{"formula": "hexagonal Ta3V7Ge6", "sg": "P-62m, #189", "xc": "PBE", "unit-cell volume (Z = 1) [Å³]": 239.3}
{"formula": "orthorhombic TaPd2", "sg": "Cmcm, #63", "xc": "HSE06", "remark": "doubtful", "unit-cell volume (12 atoms) [Å³]": 188.6}
{"formula": "monoclinic MgV2S4", "sg": "C2/m, #12", "xc": "HISS", "remark": "doubtful: a missing or small moment may come from starting with too little spin, or none", "unit cell volume (14 atoms) [Å³]": 229.1, "volume per atom [Å³]": 16.36}
{"formula": "Sr3Co2IrO9", "sg": "P-3m1", "xc": "r2SCAN+U", "volume of the conventional unit cell (Z = 1) [Å³]": 177.8}
{"formula": "GeTe", "sg": "Pnma", "xc": "PBEsol", "remark": "doubtful", "conventional cell volume (8 atoms) [Å³]": 206.6}
{"formula": "K5Br7", "sg": "C2/m", "xc": "r2SCAN+rVV10", "volume of the conventional unit cell [Å³]": 865.2, "number of formula units Z": 2, "volume per atom [Å³]": 36.05}
{"formula": "cubic MnCo", "sg": "Pm-3m, #221", "xc": "PBE", "unit cell volume (Z = 1) [Å³]": 23.22}
{"formula": "monoclinic CoNi3Si2", "sg": "P2_1/m, #11", "xc": "LDA", "cell volume (12 atoms) [Å³]": 122.9, "volume per atom [Å³]": 10.24}